With DFT-r2SCAN, we obtain for YPaN2Te (I4mm) an absolute value of the nuclear quadrupole coupling constant of nitrogen of 0.635 MHz, a highest N NQR frequency of 0.595 MHz, an electric field gradient Vzz at Te of -1.04 ×10²¹ V/m² and an electric field gradient asymmetry η at the tellurium nucleus of 0.00. Calculations on LaO (P63/m) with r2SCAN+rVV10 yield an absolute value of the nuclear quadrupole coupling constant of oxygen of 0.272 MHz and a highest O NQR frequency of 0.081 MHz. With DFT-r2SCAN, we obtain for MnCu6Al (P-6m2, #187) an absolute value of the nuclear quadrupole coupling constant of aluminum of 0.557 MHz and a highest Al NQR frequency of 0.152 MHz. With DFT-r2SCAN, we obtain for Mg6InBi (P4/mmm, #123) an absolute value of the nuclear quadrupole coupling constant of bismuth of 34.3 MHz and a highest Bi NQR frequency of 5.72 MHz.